Computed values

| compound | symmetry | case | theory | result |
|---|---|---|---|---|
| BaRu2Sn2B | P4/mmm | - | DFT (r2SCAN) | unscreened plasma frequency 3.29 eV; square root of the mean-square Fermi velocity 5.06 ×10⁵ m/s; ρ_0 × λ 25.3 ×10⁻¹⁶ Ω m²; lowest plasma frequency ω_p 3.03 eV; maximum plasma frequency 3.75 eV; resistivity–mean free path product along the best axis 21.5 ×10⁻¹⁶ Ω m² |
| Sc3Ag4Ga2 | C2/m | - | DFT (r2SCAN) | V_zz(Ga) 11.4 ×10²¹ V/m²; (V_xx − V_yy)/V_zz at the Ga site 0.05; absolute value of eQV_zz/h at the gallium nucleus 47.2 MHz; maximum gallium nuclear quadrupole resonance (NQR) frequency 23.6 MHz |
| RuNi3Si8 | Pm-3m | - | GFN1-xTB (tight binding) | softest optical mode frequency at q = 0 (negative if unstable) -79.52 cm⁻¹ |
| CrTiO4 | Pna21 | - | r²SCAN+U | bulk modulus K 229 GPa |
| ZrSnO3 | R-3 | n-type carriers | HSE06 with spin–orbit coupling | largest ratio of power factor to scattering time at 300 K 33 ×10¹⁰ W/(m K² s); largest ratio of power factor to scattering time at 600 K 52 ×10¹⁰ W/(m K² s); largest ratio of power factor to scattering time at 900 K 67 ×10¹⁰ W/(m K² s) |
| LiZnPO4 | I-4 | - | DFT (PBEsol) | softest optical mode frequency at q = 0 (negative if unstable) 166.2 cm⁻¹; mean high-frequency relative permittivity 2.749; polarization-averaged long-wavelength refractive index 1.658; birefringence (n_e − n_o) 0.021 |
| C16H9N3O2 | Cc | - | r²SCAN+rVV10 | hole mass m_h at 6 degrees from [101] 11 m₀; m_h at 20° to [001] 19 m₀; b-axis hole effective mass 35 m₀ |
| MnAl2Br2Cl6 | C2/m | - | r²SCAN+U+rVV10 | hull distance 48 meV per atom; mass density 2.63 g/cm³ |